First-principles data

| formula | symmetry | theory | result |
|---|---|---|---|
| Bi3SbSeTe5 | Cm | r2SCAN+rVV10 | volume of the conventional unit cell 670.5 Å³; number of formula units Z 2 |
| zirconium tantalum carbide (Zr₂TaC₂) | No. 15 | r2SCAN meta-GGA | unit cell volume 295.6 Å³; number of atoms in the cell 20 |